Simulation summary

formula	symmetry	system	theory	remark	result
Ga5As3Se3	Pmm2	Gd on Ga's site, site 2g at 0 0.34 0.01	r²SCAN+rVV10 with HSE06 band edges	-	number of unpaired electrons outside 4f shells in charge state +1 1; number of unpaired electrons outside 4f shells in charge state 0 0.00
hexagonal Tb₃CuSnS₇	No. 173	antisite Tb on the Sn sublattice	r²SCAN with HSE06 band edges	further charges may be stable	number of unpaired electrons outside 4f shells in charge state 0 1; number of unpaired electrons outside 4f shells in charge state -1 0.00
brannerite-type MgV₂O₆	-	Dy-on-Mg substitution	r²SCAN with HSE06 band edges	further charges may be stable	number of unpaired electrons outside 4f shells in charge state +1 0.00; number of unpaired electrons outside 4f shells in charge state 0 1
orthorhombic MgTe₂O₅	No. 60	Nd-on-Te substitution	r²SCAN with HSE06 band edges	further charges may be stable	number of unpaired electrons outside 4f shells in charge state 0 1; number of unpaired electrons outside 4f shells in charge state -1 0.00
cubic LiAlGe	No. 216	Pr-on-Li substitution	r²SCAN with HSE06 band edges	further charges may be stable	number of unpaired electrons outside 4f shells in charge state +2 0.00; number of unpaired electrons outside 4f shells in charge state +1 1; number of unpaired electrons outside 4f shells in charge state 0 0.00
monoclinic ordered Hf₀.₅Ti₀.₅O₂	No. 13	Dy-on-Hf substitution	r²SCAN with HSE06 band edges	-	number of unpaired electrons outside 4f shells in charge state +2 1; number of unpaired electrons outside 4f shells in charge state +1 0.00; number of unpaired electrons outside 4f shells in charge state 0 1; number of unpaired electrons outside 4f shells in charge state -1 0.00
tetragonal Zr₃GeO₈	No. 121	Gd-on-Zr substitution, site at 0 0 0, multiplicity 2, Wyckoff letter a	r²SCAN with HSE06 band edges	-	number of unpaired electrons outside 4f shells in charge state +1 0.00; number of unpaired electrons outside 4f shells in charge state 0 1; number of unpaired electrons outside 4f shells in charge state -1 0.00
TiSi2O6	C2/c	Nd on Ti's site	r²SCAN with HSE06 band edges	further charges may be stable	number of unpaired electrons outside 4f shells in charge state 0 1; number of unpaired electrons outside 4f shells in charge state -1 0.00
trigonal Mg₂SiO₄	No. 164	Sm-on-Mg substitution, site at 0 0 0, multiplicity 1, Wyckoff letter a	r²SCAN with HSE06 band edges	further charges may be stable	number of unpaired electrons outside 4f shells in charge state +1 0.00; number of unpaired electrons outside 4f shells in charge state 0 1
hexagonal Dy₃CuGeSe₇	No. 173	vacant Dy site	r²SCAN with HSE06 band edges	further charges may be stable	number of unpaired electrons outside 4f shells in charge state +1 0.00; number of unpaired electrons outside 4f shells in charge state -2 1; number of unpaired electrons outside 4f shells in charge state -3 0.00